Calculated properties

1. palladinite (PdO): r2SCAN energy above the ground-state hull 0.0 meV atom⁻¹, cohesive energy per atom 4.06 eV per atom, D(E$_F$) 0.19 per eV per atom, unrenormalised electronic heat capacity coefficient 0.88 mJ/(mol K²), density 8.13 g/cm³; vs measured: cohesive energy 741 kJ/mol (heats of formation), density 8.31 g/cm³